Crystal & Space group & Method & Calculated non-polar reference's band gap [eV] \\
\hline
ordered Mg₀.₅Zn₀.₅Se & P3m1, no. 156 & r2SCAN & 0.83 \\